compound & symmetry & method & remark & B/G & longitudinal wave velocity [km s⁻¹] & speed of sound (transverse waves) [km s⁻¹] & mean sound speed [km s⁻¹] & Debye temperature [K] & minimum lattice thermal conductivity [W m⁻¹ K⁻¹] \\
\hline
GeSbP & Pm & r2SCAN+rVV10 & - & 1.39 & 3.85 & 2.34 & 2.58 & 261 & 0.55 \\
Ba$_{2}$Zn$_{3}$ & Immm, No. 71 & r²SCAN & metallic, and in good metals electrons carry most of the heat & 2.85 & 2.76 & 1.35 & 1.52 & 146 & 0.32 \\